Simulation summary

Formula & Space group & Case & Functional & Result \\
\hline
V$_2$Fe$_5$ & I4/mmm & - & r2SCAN meta-GGA & energy above the convex hull 51 meV per atom; atomisation energy per atom 4.74 eV atom⁻¹; DOS at the Fermi level 0.59 per eV per atom; bare Sommerfeld coefficient 9.80 mJ/(mol K²); mass density 7.47 g/cm3 \\
BaSr2CaCu & P4/mmm & - & r2SCAN meta-GGA & energy above the convex hull 97 meV per atom; atomisation energy per atom 2.27 eV atom⁻¹; DOS at the Fermi level 0.83 per eV per atom; bare Sommerfeld coefficient 9.80 mJ/(mol K²); mass density 2.93 g/cm3 \\
PdAg$_2$Au$_6$ & C2/m & - & r2SCAN meta-GGA & energy above the convex hull 68 meV per atom; atomisation energy per atom 3.39 eV atom⁻¹; DOS at the Fermi level 0.26 per eV per atom; bare Sommerfeld coefficient 5.58 mJ/(mol K²); mass density 15.67 g/cm3; DFT+SOC formation energy -0.014 eV atom⁻¹ \\
EuCu$_3$Se$_3$ & R$\bar{3}$ & - & r2SCAN meta-GGA & energy above the convex hull 18 meV per atom; atomisation energy per atom 3.87 eV atom⁻¹; DOS at the Fermi level 0.65 per eV per atom; bare Sommerfeld coefficient 10.64 mJ/(mol K²); mass density 6.63 g/cm3 \\
Co5Cu3 & R-3m & - & PBEsol+DMFT & electronic specific heat coefficient C$_{el}$/T 173.84 mJ/(mol K²) \\
CuMgCrTe$_3$ & P3m1 & - & PET-OMat, harmonic, on a structure that the potential relaxed and DFT didn't & upper-to-lower edge frequency ratio of the lowest phonon band gap (machine-learning potential, 1 if no gap) 1; MLIP zero-point energy E$_{ZPE}$ 23.5 meV per atom; vibrational entropy at 298 K by a learned potential 244.2 J/(mol K) \\
Zr$_2$VS$_4$ & C2/m & - & r2SCAN meta-GGA & energy above the convex hull 27 meV per atom; atomisation energy per atom 5.66 eV atom⁻¹; DOS at the Fermi level 0.35 per eV per atom; bare Sommerfeld coefficient 5.81 mJ/(mol K²); mass density 4.50 g/cm3 \\
terbium aluminum borate (TbAl3(BO3)4) & R32 & - & r2SCAN meta-GGA & constant-volume heat capacity (Cv, 50 K) 22 J/(mol K); constant-volume heat capacity (Cv, 100 K) 80 J/(mol K); constant-volume heat capacity (Cv, 200 K) 206 J/(mol K); constant-volume heat capacity (Cv, 298 K) 290 J/(mol K); constant-volume heat capacity (Cv, 600 K) 412 J/(mol K); constant-volume heat capacity (Cv, 1000 K) 462 J/(mol K) \\
LaMgAl$_4$ & P6/mmm & - & r2SCAN meta-GGA & energy above the convex hull 2 meV per atom; atomisation energy per atom 3.66 eV atom⁻¹; DOS at the Fermi level 0.39 per eV per atom; bare Sommerfeld coefficient 5.46 mJ/(mol K²); mass density 3.52 g/cm3 \\
Sc2Ni4AlGe3 & P-4m2 & - & r2SCAN meta-GGA & energy above the convex hull 76 meV per atom; atomisation energy per atom 4.83 eV atom⁻¹; DOS at the Fermi level 0.53 per eV per atom; bare Sommerfeld coefficient 12.5 mJ/(mol K²); mass density 6.44 g/cm3 \\
Co2N & Pnnm & +0.8% biaxial strain in the (001) plane & PBEsol+DMFT & electronic specific heat coefficient C$_{el}$/T 14.850 mJ/(mol K²) \\
ScTa$_2$S$_6$ & C2/m & - & r2SCAN+rVV10 & energy above the convex hull 23 meV per atom; atomisation energy per atom 5.78 eV atom⁻¹; DOS at the Fermi level 0.36 per eV per atom; bare Sommerfeld coefficient 7.56 mJ/(mol K²); mass density 5.35 g/cm3; DFT+SOC formation energy -1.407 eV atom⁻¹ \\
MgRh$_2$Ga$_3$ & Cmmm & - & r2SCAN meta-GGA & energy above the convex hull 74 meV per atom; atomisation energy per atom 4.08 eV atom⁻¹; DOS at the Fermi level 0.29 per eV per atom; bare Sommerfeld coefficient 4.14 mJ/(mol K²); mass density 6.96 g/cm3 \\
delafossite AgAlO2 & R-3m & - & DFT (PBEsol) & entropy at 298.15 K 71.12 J/(mol K) \\
Mg3VRh4 & P4/mmm & - & PBEsol+DMFT & electronic specific heat coefficient C$_{el}$/T 17.080 mJ/(mol K²) \\
Ag4Ga3Al & C2/m & - & r2SCAN meta-GGA & energy above the convex hull 75 meV per atom; atomisation energy per atom 2.91 eV atom⁻¹; DOS at the Fermi level 0.30 per eV per atom; bare Sommerfeld coefficient 5.68 mJ/(mol K²); mass density 8.20 g/cm3 \\